Computed values

According to DFT-PBE, nickeline (nickel arsenide) has a ρ_calc of 7.64 g/cc, a cohesive energy Ec of 4.14 eV/atom and a density of states at the Fermi energy of 0.58 per eV per atom. Measurements on it find a density of 7.78 g/cm³ (nickeline, from specific gravity).

At the DFT-r2SCAN level, Sc2NiPtP2 in Pmn21 shows a ρ_calc of 7.57 g/cc, a ΔE vs. competing phases of 15 meV/atom, a cohesive energy Ec of 5.50 eV/atom and a density of states at the Fermi energy of 0.032 per eV per atom.

According to r²SCAN+U, CoF3 (cobalt trifluoride) in C2/m has a ρ_calc of 2.90 g/cc. Experimentally, CoF3 (R-3c) has a density of 3.89 g/cm³ (293 K).

At the r²SCAN+rVV10 level, Pt5AgP in P4/mmm shows a ρ_calc of 17.21 g/cc, a ΔE vs. competing phases of 27 meV/atom, a cohesive energy Ec of 5.50 eV/atom and a density of states at the Fermi energy of 0.73 per eV per atom.

According to r²SCAN+rVV10, K2CuInP2 in Ibam has a ρ_calc of 3.80 g/cc, a ΔE vs. competing phases of 74 meV/atom and a cohesive energy Ec of 3.01 eV/atom.

At the r²SCAN+rVV10 level, NaNbV2O8 in P21 shows a ρ_calc of 3.78 g/cc, a ΔE vs. competing phases of 31 meV/atom and a cohesive energy Ec of 6.00 eV/atom.

At the DFT-r2SCAN level, USbN in P4/nmm shows a ρ_calc of 9.65 g/cc, a ΔE vs. competing phases of 53 meV/atom, a cohesive energy Ec of 5.45 eV/atom and a density of states at the Fermi energy of 0.19 per eV per atom.

According to r²SCAN+rVV10, HfZrSe2S4 in Pm has a ρ_calc of 5.34 g/cc, a ΔE vs. competing phases of 17 meV/atom and a cohesive energy Ec of 5.15 eV/atom.

At the PBE+D3(BJ) level, Mo2TeSSe2 in R3m ((1+1) SL) shows a ρ_calc of 7.019 g/cc, a ⟨dNN⟩ of 2.522 Å, a lattice constant a of 3.302 Å, a unit cell dimension c of 38.30 Å, a mean separation ⟨d⟩ between sulfur and its 3 closest neighbors of 2.426 Å and a mean separation ⟨d⟩ between tellurium and its 3 closest neighbors of 2.697 Å.

According to DFT-r2SCAN, Lu3GaO6 in Cmc21 has a ρ_calc of 9.17 g/cc, a ΔE vs. competing phases of 15 meV/atom and a cohesive energy Ec of 6.70 eV/atom.

According to DFT-r2SCAN, MoCoGa8 in Pm-3m has a ρ_calc of 6.59 g/cc, a ΔE vs. competing phases of 43 meV/atom, a cohesive energy Ec of 3.43 eV/atom and a density of states at the Fermi energy of 0.32 per eV per atom.

According to DFT-PBE, NdPtCuGe2 in P4/nmm has a ρ_calc of 9.67 g/cc and a density of states at the Fermi energy of 0.32 per eV per atom.

According to DFT-r2SCAN, W6Ni16Si7 in Fm-3m has a ρ_calc of 11.09 g/cc, a ΔE vs. competing phases of 31 meV/atom, a cohesive energy Ec of 5.71 eV/atom and a density of states at the Fermi energy of 0.65 per eV per atom.

According to DFT-r2SCAN, Ba2YF7 in P21 has a ρ_calc of 4.76 g/cc and a cohesive energy Ec of 5.71 eV/atom.

At the DFT-PBE level, Sn2Mo3F13 in P-1 shows a ρ_calc of 3.88 g/cc, a ΔE vs. competing phases of 16 meV/atom and a cohesive energy Ec of 4.47 eV/atom.

According to DFT-PBEsol, ordered BaTe0.75S0.25 in Pm-3m has a ρ_calc of 5.054 g/cc, a ⟨dNN⟩ of 3.408 Å, a lattice constant a of 6.817 Å, a mean separation ⟨d⟩ between sulfur and its 6 closest neighbors of 3.408 Å and a mean separation ⟨d⟩ between tellurium and its 6 closest neighbors of 3.408 Å.

At the DFT-PBE level, ErRh3B2 in P6/mmm shows a ρ_calc of 10.47 g/cc and a density of states at the Fermi energy of 0.37 per eV per atom.

At the DFT-r2SCAN level, Li4SeO5 in C2/c shows a ρ_calc of 3.23 g/cc, a ΔE vs. competing phases of -22 meV/atom and a cohesive energy Ec of 4.04 eV/atom.

According to DFT-r2SCAN, VRe5B3 in C2 (no spin) has a ρ_calc of 16.58 g/cc, a cohesive energy Ec of 7.13 eV/atom and a density of states at the Fermi energy of 0.472 per eV per atom.

At the DFT-r2SCAN level, KBaPd3Au in R3m shows a ρ_calc of 8.98 g/cc, a cohesive energy Ec of 3.60 eV/atom and a density of states at the Fermi energy of 0.201 per eV per atom.

At the optB86b-vdW level, Na3AgBr4 in Pm-3m shows a ρ_calc of 4.06 g/cc and a ΔE vs. competing phases of 6 meV/atom.

According to DFT-r2SCAN, AuInPb in R-3m has a ρ_calc of 11.01 g/cc, a cohesive energy Ec of 3.04 eV/atom and a density of states at the Fermi energy of 0.37 per eV per atom.

At the r²SCAN+rVV10 level, LiSrCl3 in P63/m shows a ρ_calc of 3.11 g/cc, a ΔE vs. competing phases of 74 meV/atom and a cohesive energy Ec of 4.04 eV/atom.

At the DFT-r2SCAN level, Zr2AlSi in I41md shows a ρ_calc of 5.25 g/cc, a ΔE vs. competing phases of 25 meV/atom, a cohesive energy Ec of 5.69 eV/atom and a density of states at the Fermi energy of 0.43 per eV per atom.

At the r²SCAN+D4 level, PtTeSe in P3m1 shows a ρ_calc of 9.75 g/cc, a ΔE vs. competing phases of 16 meV/atom and a density of states at the Fermi energy of 0.29 per eV per atom.

At the DFT-r2SCAN level, LaPtO3 in P21/c shows a ρ_calc of 9.34 g/cc, a ΔE vs. competing phases of 49 meV/atom and a cohesive energy Ec of 5.82 eV/atom.

At the DFT-r2SCAN level, FeIBr2 in C2/c shows a ρ_calc of 4.99 g/cc and a cohesive energy Ec of 2.62 eV/atom.

At the DFT-r2SCAN level, Ac2MgThO6 in P4/mmm shows a ρ_calc of 8.58 g/cc, a ΔE vs. competing phases of 122 meV/atom and a cohesive energy Ec of 6.71 eV/atom.

At the DFT-r2SCAN level, wolframite-type scandium tantalate shows a ρ_calc of 6.89 g/cc, a ΔE vs. competing phases of -71 meV/atom and a cohesive energy Ec of 7.37 eV/atom.

At the r²SCAN+U level, fenaksite (KNaFeSi4O10) shows a ρ_calc of 2.77 g/cc and a ΔE vs. competing phases of -20 meV/atom. Measurements on it find a density of 2.74 g/cm³ (phenaxite, single crystal).

At the DFT-PBE level, La2ZrO5 in C2/m shows a ρ_calc of 5.61 g/cc, a ΔE vs. competing phases of 19 meV/atom and a cohesive energy Ec of 7.24 eV/atom.

According to DFT-PBE, BaGeAs2 in I-42d (ISPIN = 1) has a ρ_calc of 5.13 g/cc, a cohesive energy Ec of 3.47 eV/atom and a density of states at the Fermi energy of 0.01 per eV per atom.